We ran DFT-r2SCAN on ordered Cs1.5K0.5PdH2 (Amm2) and found that its Debye temperature from elastic constants is 126.5 K. We ran DFT-PBEsol on Mg2Zn3Se2Te3 (R3m) and found that its Debye temperature from elastic constants is 215.2 K. When Cs3AuI2 (I4/mmm) is calculated with HISS+SOC, the Debye temperature from elastic constants is 88.30 K. When manganese(II) orthovanadate (P-1) is calculated with DFT-PBEsol, the Debye temperature from elastic constants is 349.7 K. We ran DFT-PBEsol on CaPbTe2 (R-3m) and found that its Debye temperature from elastic constants is 200.2 K. We ran DFT-PBEsol on LiGaSnS4 (I-4) and found that its Debye temperature from elastic constants is 250.3 K. When TaNb4Se2S2 (C2/m) is calculated with DFT-PBEsol, the Debye temperature from elastic constants is 366.2 K. When YScSe2 (R3m) is calculated with DFT-PBEsol, the Debye temperature from elastic constants is 354.8 K. When CuGaC4PN3 (R3m) is calculated with DFT-PBEsol, the Debye temperature from elastic constants is 167.4 K. We ran SevenNet-0 (machine-learned potential) on Zr2CoNiGe2 (Pmc21) (1 + 1 superlattice) and found that its Debye temperature from elastic constants is 313.2 K. When La2PtSe (R-3m) is calculated with DFT-HSE06, the Debye temperature from elastic constants is 178.6 K. When NbPd2Al (P4/mmm) is calculated with DFT-PBEsol, the Debye temperature from elastic constants is 396.5 K. We ran DFT-PBEsol on CaTaNO2 (P4/mmm) and found that its Debye temperature from elastic constants is 592.6 K. When Bi2InTe4Cl (C2/m) is calculated with DFT-r2SCAN, the Debye temperature from elastic constants is 139.0 K. When LaWB4 (Cmmm) is calculated with PET-OMat-S (machine-learned potential), the Debye temperature from elastic constants is 636.5 K. When Mg4La2PtZn (Amm2) is calculated with DFT-r2SCAN, the Debye temperature from elastic constants is 254.9 K.